At the the study of adsorption in HSE06 (starting from r²SCAN's structures) level, the (100) surface of rock-salt ZrB [Fm-3m] shows an E_ads(H) from HSE06 of -1.282 eV.

At the the study of adsorption in HSE06 (starting from r²SCAN+rVV10's structures) level, the (20-1) surface of monoclinic TaTe2 [C2/m] shows an E_ads(H) from HSE06 of 0.33 eV.